DFT results

compound & space group & functional & net magnetic moment μ [Bohr magnetons per atom] \\
\hline
orthorhombic ZnAsP & Pna2$_{1}$ & r2SCANh & 0.0 \\
2H-BaCoO3 & P63/mmc & PBE & 0.2 \\
monoclinic UO$_{5}$S & P2$_{1}$/m & r2SCAN & 0.0 \\
cubic NiScP & F$\bar{4}$3m & r2SCAN & 0.0 \\